Calculated properties

| Compound | Symmetry | Functional | Result |
|---|---|---|---|
| Al1 Au1 Ga1 | F4̄3m, #216 | PBEsol | unit-cell volume (Z = 4) 218.3 Å³ |
| Mn1 Na3 Sc2 Se6 | C2/m, #12 | r2SCAN | unit-cell volume (24 atoms) 539.8 Å³ |
| O4 Os1 Rb2 | Amm2, #38 | r2SCAN | unit-cell volume (Z = 4) 496.7 Å³ |
| hcp Pt | P63/mmc | PBE | unit-cell volume (2 atoms) 31.36 Å³ |
| Bi1 Lu2 O2 | I4/mmm, #139 | PBEsol | unit-cell volume (Z = 2) 186.6 Å³ |
| Al3 Mg3 Rh1 Si2 | P6̄2m, #189 | rVV10 | unit-cell volume (9 atoms) 156.2 Å³ |
| Al2 B1 N4 Y1 | Pm, #6 | PET-OMAD-S (machine-learned potential) | unit-cell volume 87.82 Å³; number of formula units Z 1 |
| As1 Ga5 P2 Sb2 | I4̄m2, #119 | PBEsol | unit-cell volume 475.4 Å³; number of atoms in the cell 20 |